Simulation summary

Crystal & Symmetry & Method & Remark & Result \\
\hline
CuFe2CrS5 & Pm & r2SCAN & - & total spin moment per formula unit 0.00 μB \\
Re3Se2Te4 & P-6m2 & optB86b-vdW & another spin order may be lower & total spin moment 1.40 μB per formula unit \\
Sr5Si2P & I4/mcm & r²SCAN+rVV10 & the magnetic order is undecided & net magnetic moment 0.98 μB per formula unit \\
GaSbS & Pnma & r²SCAN+rVV10 & - & total magnetic moment per formula unit 0.00 μB \\